Al4GaZn2 (R-3m)
functional: r²SCAN
remark: metallic, and in good metals electrons carry most of the heat
B/G ratio: 3.09
speed of sound (longitudinal): 5.14 km s⁻¹
transverse speed of sound: 2.44 km s⁻¹
average sound velocity: 2.75 km s⁻¹
θ_Debye: 327 K
minimum lattice thermal conductivity: 0.89 W/(m·K)

Mg2HfGa (P4/mmm)
functional: GGA-PBEsol
formation energy from the elements: -0.17 eV/atom

Ag3AlAu4 (P4/mmm)
functional: r²SCAN
lightness in the CIE L*a*b* color space: 93
a*: -4
b* coordinate in CIELAB colour space: 10
CIELAB chroma C*: 11

CSe2 (P42/mnm)
functional: DD-PBE0+SOC
calculated electronic band gap: 3.60 eV

Bi2In2Te5 (Cm)
functional: HSEsol
volume per atom: 32.9 Å³/atom

Mn2FeSi (Pmmm)
functional: r²SCAN
formation energy from the elements: -0.22 eV/atom

F6KNaTe (P312)
functional: r²SCAN
calculated electronic band gap: 4.34 eV

CsNaPdSb2 (Cmcm)
functional: r2SCAN+rVV10
magnitude of e²qQ/h at the Na site: 1.58 MHz
highest nuclear quadrupole resonance frequency of sodium: 0.795 MHz
main component Vzz of the EFG tensor at Sb: 21.9 ×10²¹ V/m²
asymmetry parameter η of the Sb EFG tensor: 0.23
magnitude of e²qQ/h at the Sb site: 288 MHz
highest nuclear quadrupole resonance frequency of antimony: 85.3 MHz

AuCaGeLa (F-43m)
functional: r²SCAN
real dielectric function ε1(633 nm): 4.1
imaginary relative permittivity (2nk) at 633 nm: 18

Ru3Si2Ta (P4/mmm)
functional: r²SCAN
remark: metallic, and in good metals electrons carry most of the heat
B/G ratio: 2.76
speed of sound (longitudinal): 6.08 km s⁻¹
transverse speed of sound: 3.00 km s⁻¹
average sound velocity: 3.37 km s⁻¹
θ_Debye: 422 K
minimum lattice thermal conductivity: 1.2 W/(m·K)

cubic ThTe(111) on top of hexagonal CaIn2P2(0001)
functional: r2SCAN+rVV10
shortest interfacial contact distance: 3.02 Å
interfacial dipole: -1.51 eV

C21H14BrClN2 (P-1), Br vacancy
functional: HSE
(0/-) charge transition level above the VBM: 3.14 eV
(0/-) charge transition level below the CBM: 0.88 eV